DFT results

According to optPBE-vdW, LaScCu2O2Te2 (P4mm) has a conventional cell volume (Z = 1) of 153.9 Å³.
At the GAM level, hexagonal ZrMo₂N₃ (P6̄m2, No. 187) shows a conventional cell volume (12 atoms) of 129.6 Å³ and a volume per atom of 10.80 Å³.
According to DFT-PBE, CsGdSe2 (R-3m) has a conventional cell volume (hexagonal axes) of 405.5 Å³ and a number of atoms in the cell of 12.
At the hybrid DFT (HSE06) level, Al4PNSb2 (Amm2) shows a conventional cell volume of 336.1 Å³, a number of atoms in the cell of 16 and a volume per atom of 21.01 Å³.
At the DFT (r2SCAN) level, rhombohedral CoPdPt₂Se₆ (R3̄, No. 148) shows a conventional cell volume (hexagonal axes) of 610.8 Å³ and a number of atoms in the cell of 30.
According to BLYP, rhombohedral YZnAsO (R3̄m, No. 166) has a conventional cell volume (hexagonal axes) of 445.8 Å³ and a number of formula units Z of 6.
According to DFT (r2SCAN), orthorhombic VFeIrNi (Pmmm, No. 47) (remark: doubtful) has a conventional cell volume of 49.81 Å³, a number of formula units Z of 1 and a volume per atom of 12.45 Å³.
According to hybrid DFT (HSE06), trigonal Rh₃Ag₂Sb (P3̄m1, No. 164) has a conventional cell volume of 93.91 Å³ and a number of atoms in the cell of 6.
At the DFT (LDA) level, 1T'-molybdenum(IV) telluride shows a conventional cell volume of 297.4 Å³, a number of atoms in the cell of 12 and a volume per atom of 24.79 Å³.
According to DFT-PBE, LiAu2 (P-3m1) (remark: doubtful) has a conventional cell volume (3 atoms) of 50.30 Å³.
At the rMS-RPBEl level, tetragonal ordered Mo₃Sn₀.₅Si₀.₅ (P4/mmm, No. 123) shows a conventional cell volume of 125.4 Å³, a number of atoms in the cell of 8 and a volume per atom of 15.67 Å³.
At the r2SCAN+rVV10 level, P3O6F3 (R3m) shows a conventional cell volume (hexagonal axes) of 499.3 Å³ and a number of atoms in the cell of 36.
At the Stillinger-Weber (force field) level, orthorhombic ordered Zn₀.₂₅Hg₀.₇₅S (Amm2, No. 38) shows a conventional cell volume of 413.6 Å³ and a number of atoms in the cell of 16.
At the MACE-MPA-0 (machine-learned potential) level, cubic GeSiO₃ (Pm3̄m, No. 221) shows a conventional cell volume (Z = 1) of 47.61 Å³ and a volume per atom of 9.522 Å³.
At the DFT-PBEsol level, orthorhombic ZrPtSi (Pnma, No. 62) shows a conventional cell volume (Z = 4) of 192.7 Å³.
According to revM06, orthorhombic ordered PbSe₀.₂₅S₀.₅Te₀.₂₅ (Cmmm, No. 65) has a conventional cell volume (16 atoms) of 480.0 Å³ and a volume per atom of 30.00 Å³.
At the rigid-ion Morse (force field) level, TiGe3O8 (Cmmm) shows a conventional cell volume (Z = 2) of 231.8 Å³.
At the DFT (r2SCAN) level, triclinic Hf₂VN₄ (P1̄, No. 2) shows a conventional cell volume of 174.7 Å³, a number of formula units Z of 2 and a volume per atom of 12.48 Å³.
At the DFT-PBEsol level, orthorhombic Ca₂AgZn₂ (Immm, No. 71) shows a conventional cell volume of 222.9 Å³ and a number of atoms in the cell of 10.
At the DFT (r2SCAN) level, hexagonal ScOsGe (P6̄2m, No. 189) shows a conventional cell volume (Z = 3) of 144.5 Å³.
According to r2SCAN+rVV10, tetragonal PrThAsTe (P4/mmm, No. 123) has a conventional cell volume (Z = 1) of 118.0 Å³ and a volume per atom of 29.49 Å³.
At the HSE03 level, MgTiGa2 (P4/mmm) shows a conventional cell volume (4 atoms) of 65.16 Å³.
According to r2SCANh, rhombohedral ZnAlAsSe (R3m, No. 160) has a conventional cell volume (hexagonal axes, Z = 3) of 272.5 Å³.
According to DFT-PBEsol, orthorhombic dicobalt carbide (Pnnm, No. 58) has a conventional cell volume (Z = 2) of 53.24 Å³.